Computed values

According to r2SCAN meta-GGA, Pt2PdCa2 (Immm) has a phonon energy at 50% accumulation of the 77 K electrical resistivity of 9.6 meV.
According to r2SCAN meta-GGA, In6PtSr (P4/mmm) has a phonon energy at 50% accumulation of the 77 K electrical resistivity of 7.4 meV.
According to r2SCAN meta-GGA, Sc5As4S (Immm) has a phonon energy at 50% accumulation of the 77 K electrical resistivity of 22 meV.
According to r2SCAN meta-GGA, TbPdAl (P-62m) has a phonon energy at 50% accumulation of the 77 K electrical resistivity of 10 meV.
According to PBEsol + SOC, Pd2ThGe2 (I4/mmm) has a phonon energy at 50% accumulation of the 77 K electrical resistivity of 8.1 meV.
According to r2SCAN meta-GGA, alpha′-InAg3 has a phonon energy at 50% accumulation of the 77 K electrical resistivity of 8.6 meV.
According to PBEsol + SOC, In2Ir3Ti2 (R-3m) has a phonon energy at 50% accumulation of the 77 K electrical resistivity of 13 meV.
At the r2SCAN meta-GGA level, Ga10NiPr3 (Pmmm) shows a phonon energy at 50% accumulation of the 77 K electrical resistivity of 9.8 meV.
At the r2SCAN meta-GGA level, Al2Nb5C3 (R-3m) shows a phonon energy at 50% accumulation of the 77 K electrical resistivity of 21 meV.